First-principles data

r2SCAN predicts that Ru5Nb2GeB2 (P4/mbm) has an energy above hull of 0.0 meV/atom, a cohesive energy of 6.62 eV/atom, a states at Fermi level of 0.31 per eV per atom, an unenhanced Sommerfeld coefficient of 7.3 mJ/(mol K²) and a density of 10.24 g/cm³.
r2SCAN predicts that Au3CuCa4 (Pmm2) has an energy above hull of 22 meV/atom, a cohesive energy of 3.48 eV/atom, a states at Fermi level of 0.59 per eV per atom, an unenhanced Sommerfeld coefficient of 11.12 mJ/(mol K²), a density of 6.79 g/cm³ and a formation energy with spin-orbit coupling of -0.675 eV/atom.